First-principles data

SrLaNi2As2 (P-3m1, trigonal) was studied in r²SCAN, where its Sr 4d PDOS at E<sub>F</sub> (states/eV/Sr atom) equals 0.10, its La 5d PDOS at E<sub>F</sub> (states/eV/La atom) equals 0.20, its La 4f PDOS at E<sub>F</sub> (states/eV/La atom) equals 0.044, its Ni 3d PDOS at E<sub>F</sub> (states/eV/Ni atom) equals 0.43, its As 4s PDOS at E<sub>F</sub> (states/eV/As atom) equals 0.010 and its As 4p PDOS at E<sub>F</sub> (states/eV/As atom) equals 0.22.
MgGeN<sub>2</sub> (R-3m, No. 166) was studied in vdW-DF2, where its lowest zone-center optical phonon frequency (negative if imaginary) equals 122.6 1/cm.
a film of cubic VN(100) on antifluorite Rh<sub>2</sub>P(100) was studied in r2SCAN+rVV10, where its W<sub>sep</sub> equals 2.94 J m⁻², its shortest interfacial contact distance equals 2.09 Å and its contact potential across the interface equals -0.86 eV.
Be vacancy in Zn4BeS5 (I-4m2) was studied in HSE, where its transition level ε(+2/0) measured from the VBM equals 0.56 eV, its transition level ε(+2/0) measured down from the CBM equals 3.20 eV, its transition level ε(0/-1) measured from the VBM equals 0.66 eV, its transition level ε(0/-1) measured down from the CBM equals 3.10 eV, its transition level ε(-1/-2) measured from the VBM equals 0.95 eV and its transition level ε(-1/-2) measured down from the CBM equals 2.81 eV.